First-principles data

r2SCAN meta-GGA run on wurtzite ZnO [P63mc] finished: electronic permittivity by r2SCAN = 4.37 [experimental value: electronic permittivity = 3.75 (wurtzite)]
r2SCAN meta-GGA run on tetragonal scandium orthoarsenate [I4_1/a] finished: electronic permittivity by r2SCAN = 4.24
r2SCAN meta-GGA run on Sn4SeS3 [P-1] finished: electronic permittivity by r2SCAN = 13.15
r2SCAN meta-GGA run on rhombohedral lead metagermanate [R-3] finished: electronic permittivity by r2SCAN = 3.74
r2SCAN meta-GGA run on tetragonal F6Rb3Y [I4/mmm] finished: electronic permittivity by r2SCAN = 1.88
r2SCAN meta-GGA run on hexagonal scandium oxysulphide [P6_3/mmc] finished: electronic permittivity by r2SCAN = 5.81